Calculated properties

Calculations on In1 Ir1 Sn1 (F-43m) with DFT-r2SCAN yield a conventional cell volume of 255.5 Å³ and a number of formula units Z of 4.
Calculations on Be2 Po1 Te1 (P-4m2) with r²SCAN+rVV10 yield a unit-cell volume (4 atoms) of 94.56 Å³.
With r²SCAN+U, we obtain for NiMnFe2O6 (R3) a unit-cell volume (hexagonal axes, Z = 3) of 294.0 Å³.
Calculations on H8 Mn1 Na3 (I-42m) with DFT-r2SCAN yield a conventional cell volume (Z = 2) of 210.2 Å³.